{"formula": "Ti₂CO", "sg": "R-3m, #166", "case": "spin-orbit: if heavy", "xc": "r²SCAN", "ρph(300 K) along the best-conducting direction (r2SCAN, SOC-corrected where applicable) [μΩ-cm]": 11.82, "r2SCAN electrical resistivity anisotropy ratio (max/min, including any SOC correction)": 3.44, "ρph(77 K) from Ziman's formula (r2SCAN, with any SOC correction) [μΩ-cm]": 0.81, "phonon-limited TCR at 300 K [% per K]": 0.455, "electron Drude lifetime τD at T = 300 K from r2SCAN, with spin–orbit correction if any [fs]": 9.6, "unscreened plasma frequency (r2SCAN, spin-orbit corrected where applicable) [eV]": 5.74}
{"formula": "Mo₇B₃", "sg": "P6₃mc, #186", "xc": "r²SCAN", "ρph(300 K) along the best-conducting direction (r2SCAN, SOC-corrected where applicable) [μΩ-cm]": 130.59}
{"formula": "CdIn₅S₈", "sg": "F-43m, #216", "xc": "r²SCAN", "ρph(300 K) along the best-conducting direction (r2SCAN, SOC-corrected where applicable) [μΩ-cm]": 154.03}
{"formula": "Y₈Rh₇", "sg": "Pm-3m, #221", "case": "spin-orbit: if heavy", "xc": "r²SCAN", "ρph(300 K) along the best-conducting direction (r2SCAN, SOC-corrected where applicable) [μΩ-cm]": 18.61, "r2SCAN electrical resistivity anisotropy ratio (max/min, including any SOC correction)": 1.00, "resistivity due to phonon scattering at 77 K, calculated with Ziman's formula [μΩ-cm]": 3.59, "d ln ρe-ph/dT at T = 300 K (r2SCAN, SOC-corrected where applicable) [% per K]": 0.349, "electron Drude lifetime τD at T = 300 K from r2SCAN, with spin–orbit correction if any [fs]": 21.7, "unscreened plasma frequency (r2SCAN, spin-orbit corrected where applicable) [eV]": 3.48}
{"formula": "NbNi₄P₂", "sg": "P4₂/mnm, #136", "xc": "r²SCAN", "ρph(300 K) along the best-conducting direction (r2SCAN, SOC-corrected where applicable) [μΩ-cm]": 51.14}
{"formula": "MgCu2", "sg": "Fd-3m", "case": "spin-orbit: if heavy", "xc": "r²SCAN", "ρph(300 K) along the best-conducting direction (r2SCAN, SOC-corrected where applicable) [μΩ-cm]": 4.67, "r2SCAN electrical resistivity anisotropy ratio (max/min, including any SOC correction)": 1.00, "ρph(77 K) from Ziman's formula (r2SCAN, with any SOC correction) [μΩ-cm]": 0.71, "d ln ρe-ph/dT at T = 300 K (r2SCAN, SOC-corrected where applicable) [% per K]": 0.365, "electron Drude lifetime τD at T = 300 K from r2SCAN, with spin–orbit correction if any [fs]": 17.5, "unscreened plasma frequency (r2SCAN, spin-orbit corrected where applicable) [eV]": 7.74}